Pt2Li5Si (space group P-4m2) / r2SCAN meta-GGA / real dielectric function ε1(633 nm): -13 / imaginary dielectric function ε2(633 nm): 12
AuScAs2 (space group P4/nmm) / r2SCAN meta-GGA / real dielectric function ε1(633 nm): -2.5 / imaginary dielectric function ε2(633 nm): 22
Rh4Sn3Ge (space group Pm) / r2SCAN meta-GGA / real dielectric function ε1(633 nm): -1.0 / imaginary dielectric function ε2(633 nm): 17
Ag3Y (space group Pmmn) / r2SCAN meta-GGA / real dielectric function ε1(633 nm): -5.8 / imaginary dielectric function ε2(633 nm): 12
Au2LaBa (space group Pmn21) / r2SCAN meta-GGA / real dielectric function ε1(633 nm): -5.1 / imaginary dielectric function ε2(633 nm): 9.2
Hf2ZnAs (space group P21/m) / r2SCAN meta-GGA / real dielectric function ε1(633 nm): 4.2 / imaginary dielectric function ε2(633 nm): 18
CoNi2 (space group Cmcm) / r2SCAN meta-GGA / real dielectric function ε1(633 nm): -11 / imaginary dielectric function ε2(633 nm): 24
TaZn2Ga (space group P4/mmm) / r2SCAN meta-GGA / real dielectric function ε1(633 nm): 9.6 / imaginary dielectric function ε2(633 nm): 14
Ir2Rh4Zr2B (space group I4/mmm) / r2SCAN meta-GGA / real dielectric function ε1(633 nm): 13 / imaginary dielectric function ε2(633 nm): 23
AuCuRhSc (space group Pmmm) / r2SCAN meta-GGA / real dielectric function ε1(633 nm): 6.0 / imaginary dielectric function ε2(633 nm): 39
RuWTaTi (space group P4mm) / r2SCAN meta-GGA / real dielectric function ε1(633 nm): 1.2 / imaginary dielectric function ε2(633 nm): 29
PtSbSe (space group P213) / r2SCAN meta-GGA / real dielectric function ε1(633 nm): 10 / imaginary dielectric function ε2(633 nm): 11